First-principles data

Rb2PbP4O12 in I-4 was studied in r2SCAN, where its Vzz at the P nucleus equals -8.04 ×10²¹ V/m² and its η of the EFG at P equals 0.61.
A C dopant on an O site in zinc oxide (ZnO) in P6₃mc (2b position, fractional coordinates 1/3, 2/3, 0.96) was studied in DD-RSH-CAM, where its transition level ε(4+/3+) measured from the VBM equals 1.66 eV, its transition level ε(4+/3+) measured down from the CBM equals 2.12 eV, its acceptor ionization energy (0/−) equals 3.31 eV and its transition level ε(0/−) measured down from the CBM equals 0.47 eV.
Y3AgAl2 in P4/mmm was studied in r2SCAN, where its Vzz at the Al nucleus equals -1.41 ×10²¹ V/m², its η of the EFG at Al equals 0.00, its absolute value of the nuclear quadrupole coupling constant of aluminum equals 4.99 MHz and its Al NQR frequency ν_NQR (highest line) equals 1.50 MHz.
Within r²SCAN+rVV10, C11H14ClNO2 in P21 is found to have a heat of formation of -0.2 eV per atom.